Simulation summary

Sr2ZrTiB4O12 (space group R-3, No. 148)
functional: DFT-r2SCAN
unit cell volume (hexagonal axes, 60 atoms): 704.4 Å³

SnAg2Ni2Sb (space group P4mm, No. 99)
functional: MACE-MPA-0 (machine-learned potential)
unit cell volume (6 atoms): 104.9 Å³

K3F2Br (space group Immm, No. 71)
functional: DFT-PBEsol
unit cell volume (Z = 2): 298.2 Å³

tetragonal thallium monosulfide (space group I4/mcm, No. 140)
functional: PBE+D3
unit cell volume (Z = 8): 415.2 Å³

Sc3VO4Br4 (space group Fmm2)
functional: HSE06+D3(BJ)
unit cell volume (48 atoms): 914.4 Å³

Mg2KCsP2 (space group P4mm, No. 99)
functional: DFT (LDA)
unit cell volume (6 atoms): 152.8 Å³
volume per atom: 25.47 Å³

Fe2Co7Pt (space group P3m1)
functional: EAM (force field)
unit cell volume (10 atoms): 115.5 Å³

Ga4Pb4GeS12 (space group P-421c, No. 114)
functional: AM05
unit cell volume: 1006 Å³
number of formula units Z: 2

CrMg2As2O9 (space group Iba2, No. 45)
functional: PBE+U
unit cell volume: 822.6 Å³
number of atoms in the cell: 56

Pd2SrAs2 (space group I4/mmm, No. 139)
functional: DFT-PBEsol
unit cell volume: 193.8 Å³
number of atoms in the cell: 10
volume per atom: 19.38 Å³

MoTi3Se4Te4 (space group P3m1, No. 156)
functional: rev-vdW-DF2
unit cell volume: 287.8 Å³
number of formula units Z: 1

IrMn3 (space group I4/mmm, No. 139)
functional: PET-OMat-S (machine-learned potential)
unit cell volume (Z = 4): 202.3 Å³